{"compound": "Au2Ag5Ca4", "space_group": "P2/m, #10", "method": "r2SCAN meta-GGA", "permittivity at 633 nm (ε1)": -11, "permittivity at 633 nm (ε2)": 11}
{"compound": "Mn2GeCl6", "space_group": "C2/m", "method": "r2SCAN+U+rVV10 shifted to the HSE06 gap", "onset of direct absorption at 1 per μm [eV]": 4.38, "calculated onset above band gap [eV]": 0.01, "onset of direct absorption at 10 per μm [eV]": 4.44, "direct absorption at 589 nm [per μm]": 0.00, "efficiency of an ideal solar cell 0.5 μm thick by direct absorption [%]": 0.0}
{"compound": "stannite SnCdCu2Se4", "space_group": "I-42m, #121", "method": "HSE06 + SOC", "mean electron mass [m_e]": 0.09}
{"compound": "TiS2", "space_group": "P63mc", "method": "r2SCAN+rVV10", "mean Bader basin volume (Ti) [Å³]": 8.6, "mean Bader basin volume (S) [Å³]": 25.2}